Calculated properties

Crystal; Space group; Method; Average atomic basin volume of barium from Bader analysis [Å³]; Average atomic basin volume of indium from Bader analysis [Å³]; Average atomic basin volume of fluorine from Bader analysis [Å³]
BaIn₂F₈; C2/m; r2SCAN; 21.9; 10.6; 12.4